Simulation summary

formula  symmetry  method  result
monoclinic Zr2NiGeSi  C2/m, #12  SevenNet-l3i5 (machine-learned potential)  Voigt–Reuss–Hill shear modulus 66.19 GPa; polycrystalline Young's modulus (Hill) 173.1 GPa; highest phonon frequency at q = 0 for the cell used in the calculation 386.8 cm-1; Poisson's ratio (Voigt–Reuss–Hill average) 0.307; longitudinal wave speed cL in a polycrystal 5.894 km s⁻¹; vt (polycrystal) 3.109 km s⁻¹
monoclinic Sc2STeSe  P2/m, #10  rVV10  Voigt–Reuss–Hill shear modulus 21.42 GPa; polycrystalline Young's modulus (Hill) 53.68 GPa; Poisson's ratio (Voigt–Reuss–Hill average) 0.253
rhombohedral Ba2CuO2F  R-3m, #166  DFT (PBEsol)  Voigt–Reuss–Hill shear modulus 13.39 GPa; polycrystalline Young's modulus (Hill) 36.91 GPa; c11 82.23 GPa; c12 54.39 GPa; c13 39.34 GPa
orthorhombic Co2Ni2SnGe  Pmc2_1, #26  PET-OMat-S (machine-learned potential)  Voigt–Reuss–Hill shear modulus 44.44 GPa; polycrystalline Young's modulus (Hill) 122.0 GPa; Poisson's ratio (Voigt–Reuss–Hill average) 0.373; longitudinal wave speed cL in a polycrystal 4.883 km s⁻¹; vt (polycrystal) 2.199 km s⁻¹; Debye characteristic temperature from elastic data 315.3 K
Y2Ru4Ge2AsP  Amm2  PET-OMAD-S (machine-learned potential)  Voigt–Reuss–Hill shear modulus 72.05 GPa; polycrystalline Young's modulus (Hill) 185.5 GPa; highest phonon frequency at q = 0 for the cell used in the calculation 364.9 cm-1; mixing energy relative to YRu2GeP and YRu2GeAs in the I4mm structure 1.824 meV atom⁻¹; Poisson's ratio (Voigt–Reuss–Hill average) 0.287; longitudinal wave speed cL in a polycrystal 5.400 km s⁻¹
BaTa2O6  C2/m  SevenNet-l3i5 (machine-learned potential)  Voigt–Reuss–Hill shear modulus 41.68 GPa; polycrystalline Young's modulus (Hill) 108.2 GPa; Poisson's ratio (Voigt–Reuss–Hill average) 0.297; longitudinal wave speed cL in a polycrystal 4.611 km s⁻¹; vt (polycrystal) 2.476 km s⁻¹; Debye characteristic temperature from elastic data 325.6 K
monoclinic Ga6AsP2Sb3  C2/m, #12  PET-OMAD-S (machine-learned potential)  Voigt–Reuss–Hill shear modulus 23.45 GPa; polycrystalline Young's modulus (Hill) 63.09 GPa; Poisson's ratio (Voigt–Reuss–Hill average) 0.345; longitudinal wave speed cL in a polycrystal 3.961 km s⁻¹; vt (polycrystal) 1.925 km s⁻¹; Debye characteristic temperature from elastic data 236.7 K
cubic TaNiCo4  F-43m, #216  MACE-MPA-0 (machine-learned potential)  Voigt–Reuss–Hill shear modulus 93.69 GPa; polycrystalline Young's modulus (Hill) 250.2 GPa; c11 370.1 GPa; c12 194.4 GPa; c44 97.81 GPa; Poisson's ratio (Voigt–Reuss–Hill average) 0.335